## VMnFeGe in #216
r2SCAN results
optical reflectivity R at 450 nm: 69 %
optical reflectivity R at 550 nm: 62 %
optical reflectivity R at 633 nm: 67 %
optical reflectivity R at 650 nm: 66 %

## Sc4RuCu2In in R-3m
r2SCAN results
optical reflectivity R at 450 nm: 47 %
optical reflectivity R at 550 nm: 45 %
optical reflectivity R at 633 nm: 43 %
optical reflectivity R at 650 nm: 43 %